First-principles data

At the r²SCAN level, Sc11Mg9Ni4 (#65) shows a D(E_F) of 0.94 per eV per atom.